iron chromium sulfide FeCr4S8 in F-43m, no. 216 / DFT (r2SCAN) / volume of the conventional unit cell 954.7 Å³ / number of atoms in the cell 52 / volume per atom 18.36 Å³
PtCuAl4 intermetallic in P4/mmm, no. 123 / DFT-PBE / cell volume 101.6 Å³ / number of atoms in the cell 6
strontium tungsten fluoride SrWF6 in P312, no. 149 / DFT (r2SCAN) / cell volume V 135.5 Å³ / number of formula units Z 1
B4P2AsSb in Pmm2, no. 25 / DFT (r2SCAN) / unit cell volume 108.9 Å³ / number of atoms in the cell 8 / volume per atom 13.61 Å³
Ga2AlBSb4 in Cm / DFT (LDA) / unit-cell volume 401.3 Å³ / number of formula units Z 2
FeCoNi2 intermetallic in P4/mmm, no. 123 / OFR2 / conventional cell volume (4 atoms) 42.42 Å³ / volume per atom 10.61 Å³
Nb3Rh7 intermetallic in C2/m, no. 12 / SevenNet-0 (machine-learned potential) / unit-cell volume (Z = 2) 305.5 Å³ / volume per atom 15.28 Å³
MnNi4Ge6 in I-42m / DFT-PBEsol / cell volume V 322.7 Å³ / number of formula units Z 2